Simulation summary

O2ScSeY (space group P21/m) by r²SCAN shifted to the HSE06 gap -> refractive index n (λ → ∞) 2.27, electronic part of the relative permittivity (ε_el) 5.17, n at 589 nm 2.37, optical birefringence (λ → ∞) 0.134, double refraction for 589 nm light 0.165, V_d 18
FLaO4Se (space group C2/m) by r²SCAN shifted to the HSE06 gap -> refractive index n (λ → ∞) 1.65, electronic part of the relative permittivity (ε_el) 2.73, n at 589 nm 1.67, optical birefringence (λ → ∞) 0.043, double refraction for 589 nm light 0.045, V_d 55